DFT results

2H-BaNiO3 in P63/mmc by r2SCAN+U -> E$_{hull}$ 0.0 meV atom⁻¹, theoretical density 6.13 g/cm³
I$_6$MgV$_2$ in C2/m by r2SCAN+U+rVV10 -> E$_{hull}$ 0.0 meV atom⁻¹, theoretical density 4.92 g/cm³, ΔE$_f$ with SOC -0.905 eV per atom